Simulation summary

r²SCAN gives zinc iodate (Zn(IO3)2) (P21, no. 4) (at 600 K) a 100 × F_cubic/F_harmonic at classical thermal displacements of 22, a Γ_4ph as a percentage of Γ_total for heat-carrying phonons of 17 and a wave-like tunneling share of κL in percent of 44.
r2SCAN+U predicts that CrF4Na2 (P21/c, no. 14) (at 300 K) has a 100 × F_cubic/F_harmonic at classical thermal displacements of 25, a Γ_4ph as a percentage of Γ_total for heat-carrying phonons of 19 and a wave-like tunneling share of κL in percent of 27.
r2SCAN+rVV10 gives P2Se6Zr (R3, no. 146) (at 600 K) a 100 × F_cubic/F_harmonic at classical thermal displacements of 24, a Γ_4ph as a percentage of Γ_total for heat-carrying phonons of 13 and a wave-like tunneling share of κL in percent of 10.
r²SCAN predicts that IrO16Ru7 (Immm, no. 71) (at 300 K) has a 100 × F_cubic/F_harmonic at classical thermal displacements of 13 and a Γ_4ph as a percentage of Γ_total for heat-carrying phonons of 3.
r2SCAN+rVV10 predicts that MoSe2Te6W3 (P-6m2, no. 187) (at 300 K) has a 100 × F_cubic/F_harmonic at classical thermal displacements of 13, a Γ_4ph as a percentage of Γ_total for heat-carrying phonons of 3 and a wave-like tunneling share of κL in percent of 0.00.
r²SCAN gives AgAuO4Sr2 (C2/m, no. 12) (at 600 K) a 100 × F_cubic/F_harmonic at classical thermal displacements of 30, a Γ_4ph as a percentage of Γ_total for heat-carrying phonons of 14 and a wave-like tunneling share of κL in percent of 9.
r2SCAN+rVV10 predicts that Bi2O2Sr2Te3 (C2/m, no. 12) (at 300 K) has a 100 × F_cubic/F_harmonic at classical thermal displacements of 20, a Γ_4ph as a percentage of Γ_total for heat-carrying phonons of 11 and a wave-like tunneling share of κL in percent of 7.
r2SCAN+U predicts that Sr2FeO3 (Immm) (at 300 K) has a 100 × F_cubic/F_harmonic at classical thermal displacements of 16, a Γ_4ph as a percentage of Γ_total for heat-carrying phonons of 7 and a wave-like tunneling share of κL in percent of 4.